First-principles data

Q: What does r2SCAN give for GeO<sub>4</sub>Sr<sub>2</sub> (Pna2<sub>1</sub>, No. 33) (remark: signs depend on the cell's orientation)?
A: The electronic term of the EO tensor element r<sub>33</sub> is 0.01 pm/V, the electronic term of the EO tensor element r<sub>13</sub> is -0.05 pm/V, the electronic term of the EO tensor element r<sub>42</sub> is 0.02 pm/V, the electronic term of the EO tensor element r<sub>23</sub> is 0.02 pm/V and the electronic term of the EO tensor element r<sub>51</sub> is -0.05 pm/V.

Task: estimate the r2SCAN and r2SCAN+rVV10 result for Ag2SiSe3 (Cc) (remark: signs depend on the cell's orientation).
Answer: electronic term of the EO tensor element r<sub>11</sub> 3.02 pm/V, electronic term of the EO tensor element r<sub>21</sub> -1.38 pm/V, electronic term of the EO tensor element r<sub>62</sub> -1.72 pm/V, electronic term of the EO tensor element r<sub>23</sub> 0.92 pm/V, electronic term of the EO tensor element r<sub>42</sub> 0.99 pm/V and electronic term of the EO tensor element r<sub>31</sub> -0.74 pm/V

Task: estimate the r2SCAN result for Hf2TiPd4Sb4 (I-42m) (remark: signs depend on the cell's orientation).
Answer: electronic term of the EO tensor element r<sub>41</sub> 1.75 pm/V and electronic term of the EO tensor element r<sub>63</sub> 1.67 pm/V

Task: estimate the r2SCAN and r2SCAN+rVV10 result for Br<sub>4</sub>OW (I4, No. 79) (remark: signs depend on the cell's orientation).
Answer: electronic term of the EO tensor element r<sub>33</sub> 3.08 pm/V, electronic term of the EO tensor element r<sub>13</sub> 1.24 pm/V, electronic term of the EO tensor element r<sub>51</sub> 1.50 pm/V and electronic term of the EO tensor element r<sub>41</sub> 0.00 pm/V

Q: What does r2SCAN and r2SCAN+rVV10 give for Al<sub>3</sub>Cl<sub>12</sub>Dy (P3<sub>1</sub>12, No. 151) (remark: signs depend on the cell's orientation)?
A: The electronic term of the EO tensor element r<sub>41</sub> is 0.00 pm/V and the electronic term of the EO tensor element r<sub>22</sub> is 0.10 pm/V.

Task: estimate the r2SCAN result for BaO<sub>4</sub>SiSr (P2<sub>1</sub>2<sub>1</sub>2<sub>1</sub>, No. 19) (remark: signs depend on the cell's orientation).
Answer: electronic term of the EO tensor element r<sub>63</sub> 0.10 pm/V, electronic term of the EO tensor element r<sub>52</sub> 0.10 pm/V and electronic term of the EO tensor element r<sub>41</sub> 0.10 pm/V

Q: What does r2SCAN give for Ca3GeS4 (Pmm2) (remark: signs depend on the cell's orientation)?
A: The electronic term of the EO tensor element r<sub>51</sub> is 11.7 pm/V, the electronic term of the EO tensor element r<sub>33</sub> is 3.62 pm/V, the electronic term of the EO tensor element r<sub>13</sub> is 9.85 pm/V, the electronic term of the EO tensor element r<sub>42</sub> is 0.51 pm/V and the electronic term of the EO tensor element r<sub>23</sub> is 0.56 pm/V.

Q: What does r2SCAN give for RuTeTi (F-43m, No. 216) (remark: signs depend on the cell's orientation)?
A: The electronic term of the EO tensor element r<sub>41</sub> is 0.43 pm/V.